According to r2SCAN meta-GGA, SrSc2O4 [Pnma] has a total magnetic moment per formula unit of 0.00 μB. At the r2SCAN meta-GGA level, orthorhombic Pt2BeSi [Pmn21] shows a magnetic moment of 0.00 μB per formula unit. At the DFT (PBEsol) level, γ-Fe2SiO4 (remark: other calculations of this phase find no net moment) shows a total magnetic moment of 8.00 μB/formula unit. According to r2SCAN meta-GGA, MgTiNb2N4 [Pnnm] has a total magnetic moment of 0.00 μB/formula unit. At the DFT (PBE) level, triclinic Ge3B4O8S4 [P1] shows a magnetic moment of 0.00 μB per formula unit. At the DFT (PBE) level, hexagonal LaYV8B2 [P6/mmm] shows a net magnetisation per formula unit of 0.00 μB. At the PBEsol+SOC level, AlB2-type MnB2 [P6/mmm] shows a magnetic moment per formula unit of 0.00 μB. According to r2SCAN meta-GGA, cubic Cu3Co [Fm-3m] (remark: not the ground state) has a total magnetic moment of 1.98 μB per formula unit. At the DFT (PBE) level, orthorhombic WNbV2O8 [Pmmm] (remark: another spin order may be lower) shows a net moment of 3.63 μB/formula unit. At the r2SCAN+U level, orthorhombic Ba2CaLaFe4O10 [Pmmm] shows a net magnetic moment of 0.00 μB/formula unit. According to r2SCAN meta-GGA, cubic MnCoSb [Fm-3m] has a total magnetic moment of 3.67 μB per formula unit. At the HSE06 hybrid DFT level, monoclinic ZnPtO2 [C2/m] shows a magnetic moment of 0.00 μB per formula unit.